First-principles data

[r2SCAN+rVV10] cubic ScAl3(100)/L-Mg2NF(001) interface (remark: this method failed a lab check: work of separation): W_sep = 1.95 J/m^2
[r2SCAN+U+rVV10] orthorhombic C3H8MnN2O6 (Pna2_1): average electron effective mass = 6.90 m₀
[EAM (force field)] Au3Cu (Pm-3m), -3% uniaxial strain along [111] (remark: without LO-TO splitting): ω_max(Γ) = 187 cm⁻¹
[HSE06 hybrid DFT] monoclinic Na2BeSiO4 (P2_1/c), nitrogen atom occupying an oxygen lattice site, 4e (0.44, 0.17, 0.93) (remark: further charges may be stable): (0/−) acceptor level above the valence band = 3.05 eV, (0/−) acceptor level below the conduction band = 3.48 eV
[r2SCAN+U] monoclinic In2V2O7 (C2/m): bulk modulus B = 133 GPa
[r2SCAN shifted to the HSE06 gap] orthorhombic FeAsP (Pmn2_1): refractive index n (λ → ∞) = 3.94, high-frequency dielectric constant = 15.6, index of refraction at 589 nm = 4.64, long-wavelength Δn = 0.217, birefringence at 589 nm = 0.526, direct absorption onset at α = 1 μm⁻¹ = 1.89 eV
[r2SCAN+rVV10] amorphous B70Si30 oxide (remark: a learned potential made the glass): high-frequency relative permittivity (ε∞) = 2.15, static permittivity εs = 3.48
[HSE06 hybrid DFT] tetragonal Rb2NaInBr6 (I4/m): computed min. direct gap = 3.51 eV, computed Eg^SOC = 3.39 eV, computed smallest direct gap including spin–orbit coupling (SOC) = 3.39 eV
[DFT (PBEsol)] orthorhombic AgSbSn (Amm2): mass density = 8.163 g/cm^3, average nearest-neighbor distance = 3.022 Å, a-axis lattice constant = 3.053 Å, unit cell dimension b = 3.967 Å, length of lattice vector c = 11.70 Å, average distance from the Sb site to its 12 nearest neighbors = 3.352 Å
[r2SCAN+rVV10 with HSE06 band edges] tetragonal MgF2(100) with a cubic CaS(100) overlayer: barrier height for holes going from CaS to MgF2 = 5.23 eV, barrier height for electrons going from MgF2 to CaS = -1.01 eV
[r2SCAN meta-GGA] tetragonal Ta2PtSiGe (I4/m): mass density = 14.11 g/cm^3, average nearest-neighbor distance = 2.479 Å, a-axis lattice constant = 9.110 Å, length of lattice vector c = 7.462 Å, average distance from the Ta site to its 15 nearest neighbors = 2.985 Å
[r2SCAN+rVV10] interface between Ag(111) and TaC(001): W_sep = 1.68 J/m^2, adhesion energy Wad (capped at twice the metal's surface energy) = 1.68 J/m^2, Young–Dupré contact angle = 69.1 °, interlayer distance at the interface = 2.63 Å
[r2SCAN meta-GGA] cubic ScFe5 (F-43m): volume magnetization μ0M = 1.68 T, degree of spin polarisation at the Fermi energy = 25 %
[PET-OMat-S (machine-learned potential)] tetragonal U2OsC2 (I4/mmm), (001) plane strained biaxially by +3.6% (remark: without LO-TO splitting): ω_max(Γ) = 638 cm⁻¹
[r2SCAN+rVV10] tetragonal TaO2(100)/fcc Pd(111) interface: W_sep = 2.06 J/m^2, shortest interatomic distance across the interface = 2.45 Å, V_CPD = -0.47 eV
[r2SCAN meta-GGA] cubic Sr4NiSb3O12 (Im-3m): total magnon bandwidth W_mag = 60 meV
[HSE06 hybrid DFT] cubic sodium hexafluorophosphate (Fm-3m): bulk modulus K at the HSE06 level = 23 GPa, G_HSE06 = 10 GPa, Young's modulus calculated with HSE06 = 26 GPa
[r2SCAN with HSE06 band edges] tetragonal SrCuSF (P4/nmm), sulfur vacancy defect, optimal growth conditions for forming the defect: defect formation energy of the 0 charge state for EF at the valence band edge = 2.36 eV, defect formation energy of the -1 charge state for EF at the valence band edge = 5.12 eV, defect formation energy of the -2 charge state for EF at the valence band edge = 7.92 eV
[HSE06 hybrid DFT] tetragonal GaGeNbO6 (P-42_1m): E_f = -2.1 eV/atom
[r2SCAN+U+rVV10] Rb2CrBrCl3 (Aea2): volume magnetization μ0M = 0.23 T; vs experiment: Rb2CrBrCl3 (phase not stated): saturation magnetisation 0.225 T
[r2SCAN+rVV10] hexagonal RbAs4O6F (P6/mmm): shortest As–O bond length = 1.80 Å, shortest Rb–O bond length = 3.12 Å, shortest As–F bond length = 3.49 Å
[r2SCAN meta-GGA] PrOs2Si2 (I4/mmm): modulus of rigidity (G) = 94 GPa, modulus of elasticity = 233 GPa
[r2SCAN meta-GGA] TiVRhIn (F-43m): average spin moment per V atom including induced moments = 2.99 μ_B
[r2SCAN+rVV10] triclinic PtSe2F (P-1), 300 K: a-axis lattice thermal conductivity of a single 100 nm grain = 3.5 W/m·K, grain-interior phonon thermal conductivity parallel to b at 100 nm grain size = 4.3 W/m·K, grain-interior phonon thermal conductivity parallel to c at 100 nm grain size = 0.79 W/m·K